Computed values

formula  symmetry  case  functional  formation energy of the most stable exchange antisite pair [eV]
AlPtCa  Pnma, No. 62  elements: metals  r²SCAN  1.58